Computed values

ZrIr$_2$Ni in No. 123 by HSE12s → computed VBM–CBM gap 0.00 eV
MgMoIr2 in P4/mmm by DFT (r2SCAN) → computed VBM–CBM gap 0.00 eV
calcite-type GaBO$_3$ in No. 167, +1.6% axial strain in the [0001] direction by HSE06@PBE → computed VBM–CBM gap 5.91 eV
NaMnF$_4$ in No. 14 by hybrid DFT (HSE06) → computed VBM–CBM gap 3.90 eV
RbAg$_3$Te$_2$ in No. 12 by hybrid DFT (HSE06) → computed VBM–CBM gap 2.60 eV
Ba$_4$CaCl$_{10}$ in No. 166 by hybrid DFT (HSE06) → computed VBM–CBM gap 6.45 eV
Ag$_2$HgSnSe$_4$ in No. 121 by rev-vdW-DF2 → computed VBM–CBM gap 0.00 eV
YRuPtSi$_2$ in No. 119 by DFT (r2SCAN) → computed VBM–CBM gap 0.00 eV
Ge2ON2 in P63/m by DFT (r2SCAN) → computed VBM–CBM gap 3.30 eV
AsClF2 in Ama2, no. 40 by r2SCAN+rVV10 → computed VBM–CBM gap 4.67 eV
GaSn$_3$As$_5$ in No. 1 by r2SCAN+rVV10 → computed VBM–CBM gap 0.72 eV
GdZrSb in No. 139, under an applied pressure of 4 GPa by DFT (PBEsol) → computed VBM–CBM gap 0.00 eV
RbHgGa$_2$I$_8$ in No. 147 by hybrid DFT (HSE06) → computed VBM–CBM gap 0.52 eV
Mg$_5$Rh$_6$Ga in No. 71 by DFT (r2SCAN) → computed VBM–CBM gap 0.00 eV
RbLiBeTe2 in Cmme by r2SCAN+rVV10 → computed VBM–CBM gap 2.76 eV
C$_{16}$H$_{13}$IN$_2$S in No. 2 by hybrid DFT (HSE06) → computed VBM–CBM gap 3.46 eV